Calculated properties

* Pd6AgAu in P4/mmm: r2SCAN μ_0M_s 0.090 T, spin polarisation at the Fermi level -15 %